With r²SCAN, we obtain for the (10-10) surface of Ca3Rh4Al12 (P63/mmc) (ending in 4 Al over Ca and, on the other side, ending in 2 Ca over 4 Al) a mean surface excess energy per unit area of 1.38 J m-2 and an average isotropic surface stress (positive = tensile) of 1.3 N/m.
With r²SCAN, we obtain for a (001)-oriented surface of YIrGe2 (yttrium iridium germanide) (Immm) (terminated by 2 Y, with 2 Ge beneath and, on the other side, terminated by 2 Ge, with 2 Ir beneath) a mean surface excess energy per unit area of 1.36 J m-2 and an average isotropic surface stress (positive = tensile) of 0.0 N/m.
With r²SCAN, we obtain for a (0001)-oriented surface of YbCuSi (ytterbium copper silicide) (P6_3/mmc) (CuSi-terminated, with Yb beneath and, on the other side, Yb-terminated, with CuSi beneath) a mean surface excess energy per unit area of 1.52 J m-2 and an average isotropic surface stress (positive = tensile) of -0.5 N/m.
With r²SCAN, we obtain for a (101)-oriented surface of YCr4Al8 intermetallic (I4/mmm) (Al-terminated, with Al and Cr2Al2 beneath and, on the other side, YCr2Al2-terminated, with Al beneath) a mean surface excess energy per unit area of 1.64 J m-2 and an average isotropic surface stress (positive = tensile) of 0.3 N/m.